Simulation summary

Crystal & Theory & Remark & Result & observed \\
\hline
SrZn2As2(0001) grown on InTaO4(010) & r2SCAN+rVV10 with HSE06 band edges & - & valence band lineup (SrZn2As2 measured from InTaO4) 3.56 eV; conduction band lineup (SrZn2As2 measured from InTaO4) -0.715 eV & - \\
HfS3(001) grown on SrO(100) & r2SCAN+rVV10 with HSE06 band edges & - & valence band lineup (HfS3 measured from SrO) -0.86 eV; conduction band lineup (HfS3 measured from SrO) -3.70 eV & - \\
K2Pt(111) grown on hexagonal MoTe2(0001), coincidence cell 2 & r2SCAN+rVV10 with HSE06 band edges & - & valence band lineup (K2Pt measured from MoTe2) 0.642 eV; conduction band lineup (K2Pt measured from MoTe2) 1.26 eV & - \\
CuPN2(101) grown on PbSe(100) & r2SCAN+rVV10 with HSE06 band edges & - & valence band lineup (CuPN2 measured from PbSe) -1.49 eV; conduction band lineup (CuPN2 measured from PbSe) 1.49 eV & - \\
TiO2(100) [P42/mnm] grown on AlTaO4(010) & r2SCAN+rVV10 with HSE06 band edges & - & valence band lineup (TiO2 measured from AlTaO4) 0.0985 eV; conduction band lineup (TiO2 measured from AlTaO4) -1.51 eV & - \\
CdSnP2(110) grown on AlInP2(112) [zincblende (110)], coincidence cell 3 & r2SCAN+rVV10 with HSE06 band edges & not checked against measurements & valence band lineup (CdSnP2 measured from AlInP2) 0.32 eV; conduction band lineup (CdSnP2 measured from AlInP2) -0.67 eV & - \\
BaSb2O6(10-12) grown on Ta3I7(001) & r2SCAN+rVV10 with HSE06 band edges & - & valence band lineup (BaSb2O6 measured from Ta3I7) -2.90 eV; conduction band lineup (BaSb2O6 measured from Ta3I7) 0.72 eV & - \\
GaP(110) grown on PbSe(110) & r2SCAN+rVV10 with HSE06 band edges & - & valence band lineup (GaP measured from PbSe) -0.195 eV; conduction band lineup (GaP measured from PbSe) 1.71 eV & - \\
R-3c Al2O3(01-12) on P42/mnm MgTa2O6(101) & r2SCAN+rVV10 with HSE06 band edges & - & valence band lineup (Al2O3 measured from MgTa2O6) -1.67 eV; conduction band lineup (Al2O3 measured from MgTa2O6) 2.08 eV & - \\
LiF(100) grown on SrBi2Ta2O9(100) & r2SCAN+rVV10 with HSE06 band edges & - & valence band lineup (LiF measured from SrBi2Ta2O9) -1.82 eV; conduction band lineup (LiF measured from SrBi2Ta2O9) 6.29 eV & - \\
Cu2CdSnTe4(101) grown on Sn2S3(101) & r2SCAN+rVV10 with HSE06 band edges & - & valence band lineup (Cu2CdSnTe4 measured from Sn2S3) 0.471 eV; conduction band lineup (Cu2CdSnTe4 measured from Sn2S3) -0.241 eV & - \\
tetragonal HfO2(100) grown on NdNbO4(010) & r2SCAN+rVV10 with HSE06 band edges & 4f levels left out & valence band lineup (HfO2 measured from NdNbO4) 1.13 eV; conduction band lineup (HfO2 measured from NdNbO4) 2.25 eV & - \\
K2O(110) grown on Dy2O3(110) & r2SCAN+rVV10 with HSE06 band edges & 4f levels left out & valence band lineup (K2O measured from Dy2O3) 1.47 eV; conduction band lineup (K2O measured from Dy2O3) -0.807 eV & - \\
cubic GaN(100) grown on Sc2O3(100) & r2SCAN+rVV10 with HSE06 band edges & - & valence band lineup (GaN measured from Sc2O3) 1.88 eV; conduction band lineup (GaN measured from Sc2O3) -0.805 eV & the interface of GaN with Sc2O3: valence band offset 0.8 eV (GaN's edge is the higher, pulsed laser deposited film, XPS), conduction band offset 2 eV (Sc2O3's edge is the higher, pulsed laser deposited film, XPS) \\
CdSnAs2(100) grown on ZnTe(100), coincidence cell 2 & r2SCAN+rVV10 with dielectric-dependent hybrid r2SCAN band edges & not checked against measurements & valence band lineup (CdSnAs2 measured from ZnTe) 0.61 eV; conduction band lineup (CdSnAs2 measured from ZnTe) -1.50 eV & - \\
R-3 SbI3(10-11) on P42/mnm ZnF2(110) & r2SCAN+rVV10 with HSE06 band edges & - & valence band lineup (SbI3 measured from ZnF2) 3.01 eV; conduction band lineup (SbI3 measured from ZnF2) -0.959 eV & - \\
SiO2(110) [I-42d] grown on InOF(011) & r2SCAN+rVV10 with HSE06 band edges & - & valence band lineup (SiO2 measured from InOF) -0.79 eV; conduction band lineup (SiO2 measured from InOF) 3.89 eV & - \\
AcCl3(10-10) grown on PrBr3(10-10) & r2SCAN+rVV10 with HSE06 band edges & 4f levels left out & valence band lineup (AcCl3 measured from PrBr3) -1.09 eV; conduction band lineup (AcCl3 measured from PrBr3) 0.88 eV & - \\
C2/m Ga2O3(100) on F-43m InAs(100) & r2SCAN+rVV10 with HSE06 band edges & - & valence band lineup (Ga2O3 measured from InAs) -3.15 eV; conduction band lineup (Ga2O3 measured from InAs) 0.72 eV & - \\
K3As(0001) grown on Si(111) & r2SCAN+rVV10 with HSE06 band edges & - & valence band lineup (K3As measured from Si) -0.104 eV; conduction band lineup (K3As measured from Si) -0.491 eV & - \\
P-3m1 MgBr2(0001) on P-3m1 Pd3P2S8(0001) & r2SCAN+rVV10 with HSE06 band edges & - & valence band lineup (MgBr2 measured from Pd3P2S8) -0.880 eV; conduction band lineup (MgBr2 measured from Pd3P2S8) 2.06 eV & - \\
R-3c TeO3(11-20) on P3121 Te(10-10) & r2SCAN+rVV10 with HSE06 band edges & - & valence band lineup (TeO3 measured from Te) -3.57 eV; conduction band lineup (TeO3 measured from Te) -0.839 eV & - \\
CdSiAs2(101) grown on TiPtSn(100) & r2SCAN+rVV10 with HSE06 band edges & - & valence band lineup (CdSiAs2 measured from TiPtSn) -0.13 eV; conduction band lineup (CdSiAs2 measured from TiPtSn) 0.12 eV & - \\
SrCN2(01-12) grown on Cu2S(100) & r2SCAN+rVV10 with HSE06 band edges & - & valence band lineup (SrCN2 measured from Cu2S) -0.42 eV; conduction band lineup (SrCN2 measured from Cu2S) 2.67 eV & - \\